Calculated properties

## TiV₅C₆ [C2/m]
r²SCAN results
elastic constant C44: 233 GPa
elastic constant C55: 233 GPa
elastic constant C66: 217 GPa
elastic constant C15: -22.9 GPa
elastic constant C25: 22.5 GPa
elastic constant C35: 1.3 GPa

## SrVAsO₆ [P-31c]
r²SCAN results
elastic constant C11: 256 GPa
elastic constant C12: 131 GPa
elastic constant C13: 59.4 GPa
elastic constant C33: 133 GPa
elastic constant C44: 44.0 GPa
elastic constant C15: 24.9 GPa

## C₁₂H₁₆CuN₄O₄ [P2₁/c]
r²SCAN+rVV10 results
elastic constant C46: -1.1 GPa

## Ce₄Rh₄Si₃ [C2/c]
r²SCAN results
elastic constant C11: 146 GPa
elastic constant C12: 65.6 GPa
elastic constant C13: 67.0 GPa
elastic constant C22: 112 GPa
elastic constant C23: 66.6 GPa
elastic constant C33: 140 GPa

## Ti6Ru5Rh [Immm]
r²SCAN results
elastic constant C11: 367 GPa
elastic constant C12: 130 GPa
elastic constant C13: 186 GPa
elastic constant C22: 415 GPa
elastic constant C23: 130 GPa
elastic constant C33: 368 GPa

## Sr₂CaLaS₄ [P2/m]
r²SCAN+rVV10 results
elastic constant C11: 114 GPa
elastic constant C12: 33.4 GPa
elastic constant C13: 43.9 GPa
elastic constant C22: 115 GPa
elastic constant C23: 45.7 GPa
elastic constant C33: 103 GPa

## Zr3InCN [P-3m1]
r²SCAN results
elastic constant C11: 293 GPa
elastic constant C12: 75.2 GPa
elastic constant C13: 99.5 GPa
elastic constant C33: 259 GPa
elastic constant C44: 91.7 GPa
elastic constant C14: 6.9 GPa

## C₂₀H₂₀I₃N₄O₂Re [P-1]
r²SCAN+rVV10 results
elastic constant C11: 18.8 GPa
elastic constant C12: 9.9 GPa
elastic constant C13: 4.4 GPa
elastic constant C22: 12.5 GPa
elastic constant C23: 7.1 GPa
elastic constant C33: 22.3 GPa

## barium pyroborate (Ba₂B₂O₅) [P2₁/c]
r²SCAN results
elastic constant C11: 78.5 GPa
elastic constant C12: 60.7 GPa
elastic constant C13: 47.2 GPa
elastic constant C22: 92.3 GPa
elastic constant C23: 46.5 GPa
elastic constant C33: 82.0 GPa

## Ti₄NbPd₃ [P4/mmm]
r²SCAN results
elastic constant C11: 184 GPa
elastic constant C12: 166 GPa
elastic constant C13: 98.1 GPa
elastic constant C33: 256 GPa
elastic constant C44: 44.8 GPa
elastic constant C66: 76.0 GPa

## FePt3Zn [C2/c]
r²SCAN results
elastic constant C46: -18.8 GPa

## Zn₇P₁₀ [Fdd2]
r²SCAN results
elastic constant C44: 63.3 GPa
elastic constant C55: 57.8 GPa
elastic constant C66: 45.1 GPa